Simulation summary

## orthorhombic AuRhSnS₃ [Cmcm]
r²SCAN results
volume-normalized absorption cross section of a small nanosphere in water (400–700 nm): 13 μm²/μm³
volume-normalized absorption cross section of a small nanosphere in water (700–1350 nm): 4.2 μm²/μm³

## HfRhCu4 [F-43m]
r²SCAN results
volume-normalized absorption cross section of a small nanosphere in water (400–700 nm): 13 μm²/μm³
volume-normalized absorption cross section of a small nanosphere in water (700–1350 nm): 5.5 μm²/μm³

## tetragonal Co₂CuGe [I4/mmm]
r²SCAN results
volume-normalized absorption cross section of a small nanosphere in water (400–700 nm): 17 μm²/μm³
volume-normalized absorption cross section of a small nanosphere in water (700–1350 nm): 5.0 μm²/μm³

## La2Nb2N5 [C2/m]
r²SCAN results
volume-normalized absorption cross section of a small nanosphere in water (400–700 nm): 6.8 μm²/μm³
volume-normalized absorption cross section of a small nanosphere in water (700–1350 nm): 6.0 μm²/μm³

## Hf3Zn2Ga4 [C2/m]
r²SCAN results
volume-normalized absorption cross section of a small nanosphere in water (400–700 nm): 11 μm²/μm³
volume-normalized absorption cross section of a small nanosphere in water (700–1350 nm): 5.2 μm²/μm³

## orthorhombic Cu₅Ga₃ [Cmmm]
r²SCAN results
volume-normalized absorption cross section of a small nanosphere in water (400–700 nm): 17 μm²/μm³
volume-normalized absorption cross section of a small nanosphere in water (700–1350 nm): 2.6 μm²/μm³

## cubic quadruple perovskite CdMn₇O₁₂
r²SCAN+U results
volume-normalized absorption cross section of a small nanosphere in water (400–700 nm): 11 μm²/μm³
volume-normalized absorption cross section of a small nanosphere in water (700–1350 nm): 18 μm²/μm³

## tetragonal Y₂Ru₅InSi₂ [P4/mbm]
r²SCAN results
volume-normalized absorption cross section of a small nanosphere in water (400–700 nm): 11 μm²/μm³
volume-normalized absorption cross section of a small nanosphere in water (700–1350 nm): 6.9 μm²/μm³